Na6WO6 (space group R-3) by r²SCAN -> volume 12.8 Å³ per atom